formula & space group & case & method & remark & thermopower at 600 K for a doping level of 1e+18 cm⁻³ [uV/K] & thermopower at 600 K for a doping level of 1e+19 cm⁻³ [uV/K] & thermopower at 600 K for a doping level of 1e+20 cm⁻³ [uV/K] & thermopower at 600 K for a doping level of 1e+21 cm⁻³ [uV/K] \\
\hline
HfS$_{2}$ & R$\bar{3}$m & negative charge carriers (e⁻) & r2SCAN + spin-orbit coupling & The undoped crystal's own electrons and holes change the coefficient by 10 μV/K or more up to 10¹⁸ per cm³ at 900 K, and the second set's often at heavier doping and lower temperature too. Those values hang on the gap, and on giving electrons and holes the same relaxation time. r2SCAN usually makes a gap too narrow. HSE06 gives these bands a gap of 1.75 eV & -638 & -440 & -248 & -91 \\
delafossite CuRhO$_{2}$ & - & hole transport & r2SCAN + spin-orbit coupling & The undoped crystal's own electrons and holes change the coefficient by 10 μV/K or more up to 10¹⁹ per cm³ at 900 K, and the second set's often at heavier doping and lower temperature too. Those values, of which some even have their sign reversed, hang on the gap, and on giving electrons and holes the same relaxation time. r2SCAN usually makes a gap too narrow. HSE06 gives these bands a gap of 2.26 eV & 795 & 606 & 408 & 212 \\
SrPtGe & P2$_{1}$3 & hole transport & r2SCAN + spin-orbit coupling & The undoped crystal's own electrons and holes change the coefficient by 10 μV/K or more up to 10²¹ per cm³ at 300 K, up to 10²¹ at 600 K and up to 10²¹ at 900 K, and the second set's often at heavier doping and lower temperature too. Those values hang on the overlap, and on giving electrons and holes the same relaxation time. HSE06 gives these bands no gap & 14 & 14 & 14 & 14 \\
KSrNb2O6F & Immm & holes & HSE06 + spin-orbit coupling & - & 671 & 473 & 277 & 98 \\
GeIrTe & P2$_{1}$/c & hole transport & r2SCAN + spin-orbit coupling & The undoped crystal's own electrons and holes change the coefficient by 10 μV/K or more up to 10¹⁸ per cm³ at 900 K, and the second set's often at heavier doping and lower temperature too. Those values hang on the gap, and on giving electrons and holes the same relaxation time. r2SCAN usually makes a gap too narrow. HSE06 gives these bands a gap of 1.32 eV & 638 & 441 & 254 & 110 \\
Ca$_{3}$SnF$_{2}$ & Cmcm & hole transport & r2SCAN + spin-orbit coupling & The undoped crystal's own electrons and holes change the coefficient by 10 μV/K or more up to 10¹⁸ per cm³ at 900 K, and the second set's often at heavier doping and lower temperature too. Those values hang on the gap, and on giving electrons and holes the same relaxation time. r2SCAN usually makes a gap too narrow. HSE06 gives these bands a gap of 1.39 eV & 684 & 486 & 293 & 127 \\
Ti$_{3}$Sn$_{7}$O$_{20}$ & Cmmm & negative charge carriers (e⁻) & r2SCAN + spin-orbit coupling & - & -668 & -471 & -277 & -106 \\
Ca$_{4}$PNSe & Cmcm & hole transport & HSE06 + spin-orbit coupling & - & 572 & 376 & 196 & 79 \\